Crystal	Space group	Method	Remark	Result
KLaCo2O6	P4/mmm	DFT-PBEsol	-	unit cell volume 107.8 Å³; number of atoms in the cell 10; volume per atom 10.78 Å³
CsRbPtC2	P3m1, no. 156	MS0	-	unit cell volume (5 atoms) 141.8 Å³
CoAgRu	I4mm, no. 107	SevenNet-0 (machine-learned potential)	-	unit cell volume 86.26 Å³; number of formula units Z 2
MgHgZn2Se4	I-4, no. 82	DFT-r2SCAN	-	volume of the unit cell 402.2 Å³; number of formula units Z 2
Ag2Cu3Al2	C2/m, no. 12	DFT-r2SCAN	-	conventional cell volume 195.4 Å³; number of atoms in the cell 14
In2AlGaSe4	C2, no. 5	PBEsol+D3	doubtful: it relaxed to a cell whose proportions differ from the given one's by over 8%	unit cell volume 382.3 Å³; number of atoms in the cell 16
BiSb	R3m	r2SCAN+rVV10	-	cell volume V (hexagonal axes, Z = 3) 199.1 Å³
CdSr2MnO5	Immm	DFT-r2SCAN	not the ground state	volume of the unit cell (Z = 2) 243.0 Å³; volume per atom 13.50 Å³
Sr2H2O2ClBr	P3m1, no. 156	SevenNet-0 (machine-learned potential)	-	volume of the unit cell 160.8 Å³; number of atoms in the cell 8; volume per atom 20.10 Å³
Sr2LaNbO6	C2/m	MACE-MPA-0 (machine-learned potential)	-	unit cell volume 312.2 Å³; number of formula units Z 2; volume per atom 15.61 Å³
SrHfZnCd3Sb4	Pm	DFT-PBEsol	-	unit cell volume 254.9 Å³; number of atoms in the cell 10; volume per atom 25.49 Å³
BaBi2S6	C2/m, no. 12	DFT-HSE06	-	unit cell volume 538.6 Å³; number of formula units Z 2